{"compound": "ZrMnGe2", "space_group": "P4/nmm", "method": "r2SCAN", "average interband ε₂ between 800 and 2500 nm": 44}
{"compound": "Sm3CuSiS7", "space_group": "P6_3", "system": "at 300 K", "method": "r2SCAN", "κ_lat [W/(m·K)]": 2.5, "κL (isotopically pure) [W/(m·K)]": 2.5, "lattice thermal conductivity κL for 100 nm grains [W/(m·K)]": 1.6, "phonon thermal diffusivity [mm²/s]": 1.4, "isochoric heat capacity Cv [MJ/(m³ K)]": 1.77, "anharmonic phonon linewidth as a percentage of phonon frequency (weighted by heat capacity)": 1.7}
{"compound": "ZrGe2", "space_group": "Cmcm", "method": "r2SCAN", "unscreened Drude plasma energy [eV]": 3.52, "lowest bare plasma energy over all polarisations [eV]": 2.14, "lowest plasmon frequency [eV]": 17.87, "solar absorptance αs (opaque) [%]": 43, "luminous transmittance T_lum for a 10 nm thin film [%]": 17, "hyperbolic window width [eV]": 0.00}
{"compound": "CuC5O2N2H3Br", "space_group": "Pmc21", "method": "r2SCAN+rVV10", "relative change in magnetic moment per unit volumetric strain, (dM/M)/(dV/V)": 0.03, "bulk modulus [GPa]": 21.4}
{"compound": "Ni3Ga2Al", "space_group": "P4/mmm", "method": "r2SCAN", "average Bader charge of Ni [e]": -0.84, "average Bader charge of Ga [e]": 0.31, "average Bader charge of Al [e]": 1.89}
{"compound": "Na2ZnSiO4", "space_group": "Pc", "method": "r2SCAN", "shear modulus μ [GPa]": 35, "E [GPa]": 91}
{"compound": "Nb3Ru", "space_group": "Fm-3m", "method": "r2SCAN", "cell volume per atom [Å³ per atom]": 16.6}
{"compound": "zinc-blende BAs", "system": "nearest-neighbor V_B–V_As pair", "method": "HSE06", "remark": "v_As–v_B(-2) can rearrange into a lower defect; v_As–v_B can rearrange into a lower defect", "magnetic moment (q = -2) [μ_B]": 0}
{"compound": "Sc3GaO6", "space_group": "R-3", "system": "(10-11) surface, ending in half a plane of Sc over O and O, from the bulk band edges", "method": "r2SCAN", "E_vac − E_CBM [eV]": 1.08}
{"compound": "C10H16Cu3N10Zn", "space_group": "P-1", "method": "r2SCAN+rVV10", "energy above hull (E_hull) [meV per atom]": 186, "cohesive energy [eV per atom]": 4.45, "D_calc [g/cm^3]": 2.15}
{"compound": "Ba2NiSn6", "space_group": "P-3m1", "method": "r2SCAN", "electric field gradient (EFG) Vzz at barium nuclei [×10²¹ V/m²]": 0.43, "Ba quadrupolar asymmetry parameter ηQ": 0.00, "absolute value of eQV_zz/h at the barium nucleus [MHz]": 2.46, "Ba NQR frequency ν_NQR (highest line) [MHz]": 1.23, "electric field gradient (EFG) Vzz at nickel nuclei [×10²¹ V/m²]": -2.32, "Ni quadrupolar asymmetry parameter ηQ": 0.00}
{"compound": "Y2Ni3Zn", "space_group": "Fmmm", "method": "r2SCAN", "average Bader charge of Y [e]": 1.69, "average Bader charge of Ni [e]": -0.94, "average Bader charge of Zn [e]": -0.56}
{"compound": "GaSbSSe2", "space_group": "P3m1", "method": "optPBE-vdW", "lowest zone-center optical phonon frequency (negative if imaginary) [1/cm]": -33.39}
{"compound": "Y3Mg3Au2Al", "space_group": "P-62m", "method": "r2SCAN", "N(EF) with SOC [per eV per atom]": 0.69}
{"compound": "PrHo3S6", "space_group": "P2_1/m", "method": "r2SCAN with HSE06 band edges", "p-type doping limit above the VBM [eV]": -0.10, "n-type pinning energy below the conduction band minimum [eV]": -0.86}
{"compound": "Cu3ZnCr8Se16", "space_group": "R3m", "system": "at 600 K", "method": "r2SCAN", "remark": "metallic, and in good metals electrons carry most of the heat; the lattice part leaves out scattering by electrons, so may be too high", "lattice contribution to the thermal conductivity parallel to a [W/(m·K)]": 4.8, "κL,b [W/(m·K)]": 4.8, "lattice part of the thermal conductivity along c [W/(m·K)]": 5.1}
{"compound": "TaPt", "space_group": "P4/nmm", "method": "r2SCAN", "lowest zone-center optical phonon frequency (negative if imaginary) [1/cm]": 112.3}
{"compound": "MgZr2Fe2", "space_group": "P4/mbm", "method": "r2SCAN", "ΔEf [eV per atom]": 0.02}
{"compound": "CuIn3P2Te2", "space_group": "P-4m2", "method": "r2SCAN with spin–orbit coupling", "remark": "The undoped crystal's own electrons and holes change the coefficient by 10 μV/K or more up to 10¹⁹ per cm³ at 600 K and up to 10¹⁹ at 900 K, and the second set's often at heavier doping and lower temperature too. Those values, of which some even have their sign reversed, hang on the gap, and on giving electrons and holes the same relaxation time. r2SCAN usually makes a gap too narrow. HSE06 gives these bands a gap of 0.66 eV", "undoped Seebeck coefficient α at 300 K (scattering rate ∝ DOS) [μV/K]": -360, "undoped Seebeck coefficient α at 600 K (scattering rate ∝ DOS) [μV/K]": -177, "undoped Seebeck coefficient α at 900 K (scattering rate ∝ DOS) [μV/K]": -118}
{"compound": "SrRuO3", "space_group": "P63mc", "method": "r2SCAN", "remark": "elastically unstable", "C11 [GPa]": 119, "C12 [GPa]": 42.0, "C13 [GPa]": 15.8, "C33 [GPa]": 277, "C44 [GPa]": -2.0}
{"compound": "BaPd4Sn12", "space_group": "Im-3", "method": "r2SCAN", "N(EF) with SOC [per eV per atom]": 0.43}
{"compound": "YScN2", "space_group": "R-3m", "system": "electrons", "method": "HSE06 with spin–orbit coupling", "Seebeck coefficient at 600 K and a carrier concentration of 1e+18 cm⁻³ [μV/K]": -538, "Seebeck coefficient at 600 K and a carrier concentration of 1e+19 cm⁻³ [μV/K]": -341, "Seebeck coefficient at 600 K and a carrier concentration of 1e+20 cm⁻³ [μV/K]": -159, "Seebeck coefficient at 600 K and a carrier concentration of 1e+21 cm⁻³ [μV/K]": -45}
{"compound": "HI3O8", "space_group": "P2_1/c", "method": "r2SCAN+rVV10", "energy above hull (E_hull) [meV per atom]": 0.0, "cohesive energy [eV per atom]": 2.85, "D_calc [g/cm^3]": 5.29, "SOC-corrected formation energy [eV per atom]": -0.381, "lab value": "formation enthalpy -385.8 kJ/mol, or -0.3332 eV/atom (298 K)"}
{"compound": "HfGe", "space_group": "Pnma", "method": "r2SCAN", "vF (rms) [10⁵ m/s]": 5.26, "ωp,a [eV]": 2.44, "plasma energy along the b direction [eV]": 2.66, "plasma energy along the c direction [eV]": 2.58}
{"compound": "KI2", "space_group": "C2/m", "method": "HSE06", "theoretical minimum direct energy gap [eV]": 2.892}
{"compound": "ZnGa2S4", "space_group": "P-42m", "system": "point defect Mg_Ga, in the growth that favours it most", "method": "r2SCAN with HSE06 band edges", "remark": "further charges may be stable", "midgap formation energy [eV]": 0.53}
{"compound": "ThPt2Ge2", "space_group": "P4/nmm", "method": "r2SCAN", "N(EF) with SOC [per eV per atom]": 0.35}
{"compound": "CaGdAgS3", "space_group": "C2/m", "method": "r2SCAN", "ΔEf [eV per atom]": -1.79}
{"compound": "Pd(111) coating on PbO(001)", "method": "r2SCAN+rVV10 with HSE06 band edges", "electron injection barrier [eV]": 0.97, "lab value": "Pd on PbO: Schottky barrier for electrons 0.96 eV (300 K)"}
{"compound": "TiNbZnSn", "space_group": "Pmmm", "method": "r2SCAN", "remark": "metallic, and in good metals electrons carry most of the heat", "B/G ratio": 2.01, "longitudinal speed of sound [km/s]": 5.35, "transverse sound velocity [km/s]": 2.93, "mean sound speed [km/s]": 3.26, "θD [K]": 376, "glass limit of κ_lat [W/(m·K)]": 0.93}
{"compound": "Ca2Ag6Al3", "space_group": "R-3c", "method": "r2SCAN", "unscreened Drude plasma energy [eV]": 3.46, "lowest bare plasma energy over all polarisations [eV]": 3.40, "lowest plasmon frequency [eV]": 9.32, "plasmonic figure of merit −ε′/ε″ at 633 nm": 0.74, "solar absorptance αs (opaque) [%]": 32, "luminous transmittance T_lum for a 10 nm thin film [%]": 30}
{"compound": "BaSnSi2O6", "space_group": "Cmcm", "system": "n-type carriers", "method": "HSE06 with spin–orbit coupling", "Seebeck coefficient at 600 K and a carrier concentration of 1e+18 cm⁻³ [μV/K]": -624, "Seebeck coefficient at 600 K and a carrier concentration of 1e+19 cm⁻³ [μV/K]": -426, "Seebeck coefficient at 600 K and a carrier concentration of 1e+20 cm⁻³ [μV/K]": -235, "Seebeck coefficient at 600 K and a carrier concentration of 1e+21 cm⁻³ [μV/K]": -84}